Computed values

Q: What does DFT-r2SCAN give for MnCoB2 [Pmc21, No. 26]?
A: The average Bader charge of Mn is 0.78 e, the average Bader charge of Co is 0.22 e and the average Bader charge of B is -0.50 e.

Q: What does DFT-r2SCAN give for TiMoB3 [Cmcm, No. 63]?
A: The average Bader charge of Ti is 1.54 e, the average Bader charge of Mo is 0.72 e and the average Bader charge of B is -0.75 e.

Task: estimate the DFT-r2SCAN result for PbAlTeO6 [P-31c, No. 163].
Answer: electric field gradient Vzz at Te 4.30 ×10²¹ V/m², electric field gradient asymmetry η at the tellurium nucleus 0.00, electric field gradient Vzz at O 10.6 ×10²¹ V/m², electric field gradient asymmetry η at the oxygen nucleus 0.92, O quadrupolar coupling constant CQ (absolute value) 6.54 MHz and highest NQR transition frequency for O 1.75 MHz

Q: What does r²SCAN+U give for Rb2MnO4 [Pnma, No. 62]?
A: The DOS effective mass md* of the conduction band is 2.8 m_0, the effective conduction band density of states (300 K) is 1.2e+20 cm⁻³, the energy separation to the next conduction band of the same spin is 0.00 eV, the exchange splitting between the conduction band minima of the two spin channels is 0.90 eV, the hole mass is 6.0 m_0 and the valence-band density-of-states effective mass is 4.0 m_0.

Q: What does r²SCAN+rVV10 shifted to the HSE06 gap give for Cs3PaTe8 [I-42m]?
A: The computed absorption edge offset above Eg is 0.15 eV, the α at 589 nm (direct transitions only) is 9.1 per μm and the theoretical maximum power conversion efficiency of a 0.5 μm thick solar cell from direct absorption is 25.9 %.

Q: What does DFT-r2SCAN give for Pd4Pt2Ag [R-3m]?
A: The modulus of rigidity is 56.7 GPa, the E-modulus is 155 GPa, the lateral contraction ratio ν is 0.36, the volumetric mass density is 14.3 g/cm³, the bulk modulus under hydrostatic loading is 191 GPa and the universal anisotropy index A^U is 1.1.

Task: estimate the r²SCAN+rVV10 result for C10H8Cl2MnN2 [Pban, No. 50].
Answer: modulus of rigidity 8.8 GPa, E-modulus 23.9 GPa, lateral contraction ratio ν 0.35, volumetric mass density 1.88 g/cm³, bulk modulus under hydrostatic loading 21.4 GPa and universal anisotropy index A^U 19

Q: What does SCAN give for MgTaVRh3Sb3 [Cm, No. 8]?
A: The mean atomic volume is 18.8 Å^3/atom.

Task: estimate the DFT-r2SCAN result for double perovskite NaBa2IO6.
Answer: closest I–O contact distance 1.88 angstrom, closest Na–O contact distance 2.29 angstrom and closest Ba–O contact distance 2.96 angstrom

Q: What does r²SCAN+U give for TlV4O8 [Cm, No. 8]?
A: The net spin moment is 0.38 μB per atom.

Task: estimate the DFT-r2SCAN result for Hg2GeSiP4 [I-4] (remark: signs depend on the cell's orientation).
Answer: clamped-ion electro-optic coefficient r63 -4.30 pm/V, clamped-ion electro-optic coefficient r41 -4.40 pm/V, clamped-ion electro-optic coefficient r51 0.47 pm/V and clamped-ion electro-optic coefficient r13 0.45 pm/V

Q: What does r²SCAN+rVV10 with HSE06 band edges give for a Se-on-Zn antisite in ordered Mg0.5Zn0.5Se [P3m1, No. 156] (at the chemical potential limit most favorable to the defect) (remark: further charges may be stable)?
A: The defect formation energy of the +2 charge state for EF at the valence band edge is 0.62 eV, the defect formation energy of the +1 charge state for EF at the valence band edge is 0.92 eV, the defect formation energy of the 0 charge state for EF at the valence band edge is 1.68 eV, the defect formation energy of the -1 charge state for EF at the valence band edge is 3.71 eV and the defect formation energy of the -2 charge state for EF at the valence band edge is 5.57 eV.

Q: What does DFT-r2SCAN give for Ce2Mo2C3 [C2/m, No. 12]?
A: The stiffness matrix element C11 is 285 GPa, the stiffness matrix element C12 is 117 GPa, the stiffness matrix element C13 is 122 GPa, the stiffness matrix element C22 is 225 GPa, the stiffness matrix element C23 is 55.1 GPa and the stiffness matrix element C33 is 252 GPa.

Task: estimate the r²SCAN+U result for LaCrSbO6 [Cc, No. 9].
Answer: E_form -2.47 eV per atom

Task: estimate the r²SCAN+rVV10 result for a (20-1)-oriented FeTaTe3 surface [P21/m, No. 11] (outermost layer Te, subsurface Ta, Te and Fe).
Answer: surface formation energy 0.36 J m⁻²

Q: What does DFT-PBEsol give for Mg2Cd3S3Se2 [R3m, No. 160]?
A: The E_form is -0.89 eV per atom.